DFT results

Crystal  Space group  Theory  Result
P4/nmm BiOCl(001) on Fdd2 PtF4(010)  -  r²SCAN+rVV10  work of separation 0.218 J/m²; shortest distance across 2.86 Å; interface dipole -1.40 eV
orthorhombic lutetium cobalt germanide (LuCoGe2)  Cmcm  r2SCAN  states at the Fermi level 0.40 per eV per atom